First-principles data

Crystal	Space group	Theory	Result
hexagonal Re3Sb2S3	#189	PBE	volume of the conventional unit cell 149.2 Å³; number of formula units Z 1; volume per atom 18.64 Å³
trigonal HgBi2	#164	r2SCAN	volume of the conventional unit cell (Z = 1) 101.8 Å³